First-principles data

r2SCAN+rVV10 with HSE06 band edges run on Sb(01-12)/Sb2Te3 monolayer (remark: this method failed a lab check: a barrier's change between two contacts, against spectra) finished: Schottky barrier height for electrons = -0.159 eV, Schottky barrier height for holes = 0.893 eV
r2SCAN with hybrid band edges run on 4H-SiC with an a-Zr0.6Al0.4O1.8 overlayer (remark: a learned potential made the glass; this method failed a lab check: barrier for electrons) finished: electron tunneling barrier = 0.502 eV
r2SCAN+rVV10 with HSE06 band edges run on Fm-3m Cu(100) on R-3 La4Ti3O12(10-14) (remark: this method failed a lab check: a barrier's change between two metals on one substrate) finished: Schottky barrier height for electrons = 0.741 eV, Schottky barrier height for holes = 3.75 eV
r2SCAN+rVV10 with HSE06 band edges run on Ag(001) on a TeO2(101) substrate finished: Schottky barrier height for electrons = 1.32 eV